compound, symmetry, theory, remark, result
CdScAu2Si2, P-6m2, HSE06 hybrid DFT, -, unit cell volume (6 atoms) 108.3 Å³
HfTiSe2Te2, "P3m1, trigonal", rev-vdW-DF2, -, conventional cell volume (6 atoms) 159.1 Å³; volume per atom 26.52 Å³
AlSb (aluminum antimonide), "R-3m, rhombohedral", PET-OMAD-S (machine-learned potential), -, unit cell volume (hexagonal axes) 133.1 Å³; number of atoms in the cell 6
WZn3As4 (tungsten zinc arsenide), "P-1, triclinic", r²SCAN+rVV10, -, unit cell volume (64 atoms) 1165 Å³
KTlI2 (potassium thallium iodide), "R3m, rhombohedral", r2SCAN meta-GGA, -, "cell volume V (hexagonal axes, 12 atoms) 535.9 Å³"
CaF2-type CoSi2, -, PET-OMAD-S (machine-learned potential), -, volume of the unit cell (12 atoms) 150.0 Å³
ZrTc2Sb (zirconium technetium antimonide), "Fm-3m, cubic", r2SCAN meta-GGA, -, unit cell volume (16 atoms) 272.5 Å³
La2BiAlO6 (lanthanum bismuth aluminum oxide), "P4/mmm, tetragonal", MACE-MPA-0 (machine-learned potential), -, volume of the unit cell (10 atoms) 142.0 Å³
intermetallic NbCo2Ga, "I4/mmm, tetragonal", HSE06 hybrid DFT, -, unit cell volume (8 atoms) 105.9 Å³
SrSbBi, "P4/nmm, tetragonal", DFT (PBEsol), -, unit cell volume (Z = 2) 208.3 Å³; volume per atom 34.71 Å³
IrB (iridium boride), "F-43m, cubic", r2SCAN meta-GGA, -, volume of the conventional unit cell 103.4 Å³; number of atoms in the cell 8; volume per atom 12.92 Å³
beta-AlGaO3, -, DFT (PBE), -, unit cell volume 208.4 Å³; number of formula units Z 4; volume per atom 10.42 Å³
PbFe2SnO6, Pmn21, SevenNet-l3i5 (machine-learned potential), not the ground state, cell volume 241.0 Å³; number of atoms in the cell 20; volume per atom 12.05 Å³
InGa2AlSb4 (indium gallium aluminum antimonide), "R3m, rhombohedral", GAM, -, unit cell volume (hexagonal axes) 793.6 Å³; number of formula units Z 3; volume per atom 33.07 Å³
Hf4MoC5, I4/m, r2SCAN meta-GGA, -, volume of the unit cell 239.4 Å³; number of formula units Z 2
In2Al4As3P3, "P3m1, trigonal", DFT (PBEsol), -, unit cell volume (12 atoms) 279.2 Å³; volume per atom 23.27 Å³